{"compound": "potassium gadolinium mercury sulfide KGdHgS₃", "space_group": "Cmcm", "method": "r2SCAN+rVV10", "magnetic moment [μB per atom]": 0.00}
{"compound": "titanium vanadium ruthenium silicide Ti₃VRu₂Si₄", "space_group": "Amm2", "method": "DFT-PBEsol", "magnetic moment [μB per atom]": 0.00}